Simulation summary

C₆Gd [P6/mmm, hexagonal] by r²SCAN => conventional cell volume (Z = 1) 74.06 Å³
AgGaMg₂Se₄ [Pmn2₁, orthorhombic] by r²SCAN => conventional cell volume (Z = 2) 410.6 Å³
CsSe₃Te [P2₁/c, monoclinic] by r2SCAN+rVV10 => conventional cell volume 671.8 Å³, number of formula units Z 4
MgHfAs2 [C2/m] by r²SCAN => conventional cell volume (8 atoms) 164.2 Å³